Computed values

[DFT-PBE] Cd2Hg3SeTe4 (#44): volume of the unit cell = 716.7 Å³, number of atoms in the cell = 20
[DFT-PBE] Nb3VO8 (#10): unit-cell volume = 139.4 Å³, number of formula units Z = 1, volume per atom = 11.62 Å³
[SevenNet-0+D3(BJ) (machine-learned potential)] 2H-SnS2: unit-cell volume = 68.00 Å³, number of formula units Z = 1
[PET-OMAD-S (machine-learned potential)] In2GaAlN4 (#156): unit cell volume = 105.4 Å³, number of formula units Z = 1
[r²SCAN+U] AgFeO3 (#62): conventional cell volume (Z = 4) = 229.2 Å³
[AM05] RuNi (P2/m): cell volume = 71.45 Å³, number of atoms in the cell = 6
[DFT-r2SCAN] ThMnCuGe2 (P4/nmm): unit cell volume (10 atoms) = 182.1 Å³
[DFT-r2SCAN] W3Mo2C5 (#187): volume of the unit cell = 103.9 Å³, number of formula units Z = 1
[DFT-PBEsol] β-Sn3N4: unit cell volume (Z = 2) = 237.4 Å³
[MACE-MPA-0+D3(BJ) (machine-learned potential)] Al3As2Sb (#6): unit cell volume (Z = 2) = 293.5 Å³, volume per atom = 24.46 Å³
[DFT-r2SCAN] CaBi (P63/mmc): conventional cell volume (Z = 2) = 139.2 Å³, volume per atom = 34.80 Å³
[PET-OMat-S (machine-learned potential)] MnFe2Ge (#123): unit cell volume (4 atoms) = 48.90 Å³
[DFT-r2SCAN] NpAl2Si (#123): volume of the unit cell = 72.56 Å³, number of atoms in the cell = 4, volume per atom = 18.14 Å³
[DFT-r2SCAN] Li6TiSi (#63): unit cell volume (Z = 12) = 1697 Å³
[DFT-PBE] Pr7Co4Pb13 (#83): cell volume = 645.8 Å³, number of formula units Z = 1
[DFT-PBEsol] Sr2CaCo3Si6 (C2/m): unit cell volume = 424.1 Å³, number of formula units Z = 2